First-principles data

Crystal, Space group, Theory, Field gradient Vzz at Cu [10²¹ V/m²], Asymmetry η of the gradient at Cu, Quadrupole resonance frequency of ⁶³Cu [MHz], Quadrupole coupling of ⁶³Cu [MHz]
Rb2CuSb, Cmcm, r2SCAN+rVV10, -8.45, 0.13, 22.53, 44.94